DFT results

compound	space group	case	theory	magnetic ions' share of the states at the poorer edge of the gap by DMFT, taken as 0 if there is no gap or a wide band sets it [%]
FePtSi2	P2_1/m, No. 11	double counting: fixed, bands: pbesol, kelvin: 600	PBEsol+DMFT at 600 K with a fixed double counting	0.00
full-Heusler MnCo2As	-	double counting: fixed, kelvin: 600	r²SCAN+DMFT at 600 K with a fixed double counting	0.00
β-MoB2	R-3m, No. 166	-	r²SCAN+DMFT at 600 K with a fixed double counting	0.00
Y2PdGe3	P6/mmm, No. 191	-	PBEsol+DMFT at 600 K with a fixed double counting	0.00